Computed values

1. Cu2ZnSnTe2Se2 (C2, #5), (31-2) surface: r2SCAN+rVV10 surface energy 0.6 J/m2
2. barium calcium plutonium oxide Ba2CaPuO6 (C2/m, #12): r2SCAN distance to the next valence band of its spin 0.89 eV
3. Rh-Cu-Ga compound Rh3CuGa4 (I4/mmm, #139): r2SCAN elastic constant (C11) 257 GPa, elastic constant (C12) 125 GPa, elastic constant (C13) 152 GPa, elastic constant (C33) 205 GPa, elastic constant (C44) 80.0 GPa, elastic constant (C66) 79.9 GPa
4. Na4Ge2Te5 (P-1, #2): r2SCAN+rVV10 elastic constant (C11) 31.1 GPa, elastic constant (C12) 12.7 GPa, elastic constant (C13) 11.5 GPa, elastic constant (C22) 40.3 GPa, elastic constant (C23) 11.2 GPa, elastic constant (C33) 39.5 GPa
5. zincblende boron monophosphide (F-43m, #216), ε_[001] = -2.4%, uniaxial: r2SCAN density 3.028 g/cm³, mean distance to the nearest neighbour 1.953 Å, shortest distance from B to its first shell of neighbours 1.953 Å, longest distance from B to its first shell of neighbours 1.953 Å, mean transverse strain 0.441 %; vs expt.: unstrained BP (cubic, F-43m): density = 2.97 g/cm³
6. ZnSnAs2(100)/Bi2OS2(001) heterojunction: r2SCAN+rVV10 with HSE06 band edges valence offset (film less substrate) 1.18 eV, conduction offset (film less substrate) 0.886 eV
7. silver bismuth fluoride AgBi2F8 (C2/m, #12): r2SCAN field gradient Vzz (Ag) -13.3 ×10²¹ V/m², field gradient's asymmetry (Ag) 0.34, field gradient Vzz (Bi) 33.1 ×10²¹ V/m², field gradient's asymmetry (Bi) 0.62, quadrupole coupling size (Bi) 338 MHz, highest NQR line (Bi) 54.4 MHz
8. P4/mmm FePt(100) on F-43m GaP(110): r2SCAN+rVV10 (remark: this method failed a lab check: work of separation) work of separation 2.66 J/m²